Simulation summary

Ru2Rh3CoAl6 in I4/mmm, neutral Ru-on-Al antisite defect (next to 4 Rh and 4 Ru), 24-atom host supercell / r2SCAN+rVV10 / near-Fermi-level density of states (DOS, window half-width ≈ 0.4 eV) 0.278 states/eV per atom / spin polarisation in the vicinity of the Fermi level 1.73 % / maximum site-projected spin moment 1.431 μ_B
Ta4Nb5Mo in P4/mmm / DFT-r2SCAN / theoretical band-gap energy 0.00 eV
TlNdS2 in R-3m, holes / DFT-HSE06 / maximum PF/τ at 900 K with a Seebeck coefficient of at least 100 μV/K in magnitude 13 ×10¹⁰ W/(m K² s)
LiGaAs2O7 in C2 / DFT-r2SCAN / ΔE(VB1–VB2) 0.17 eV
Ga4BAs3Sb2 in Cm, Bi substituting for Sb (next to 2 B and 2 Ga), 1 in 10 / DFT-r2SCAN / unit-cell parameter a 13.33 Å / unit cell dimension b 4.012 Å / unit cell dimension c 9.834 Å / mean dopant-site bond length (CN = 4) 2.587 Å / relative change in volume per atom 0.480 %
cubic Laves phase PuNi2 / DFT-r2SCAN / density of states at the Fermi level with spin-orbit coupling 0.80 per eV per atom
a-Ti17.5Ta8.9La6.6O67.1 / r2SCAN with HSE06's shift (remark: a learned potential made the glass) / theoretical E_Tauc 4.324 eV / optical constant n at 633 nm 2.216
GeV2O4F2 in Pnma / r2SCAN+U shifted to the HSE06 gap / photon energy hν at the 1 per micron onset of direct absorption 3.23 eV / theoretical onset–gap separation (E_onset − E_gap) 0.09 eV / photon energy hν at the 10 per micron onset of direct absorption 3.50 eV / coefficient of direct absorption for 589 nm light 0.00 per μm / ideal solar cell efficiency η (thickness L = 0.5 μm, direct absorption) 2.6 %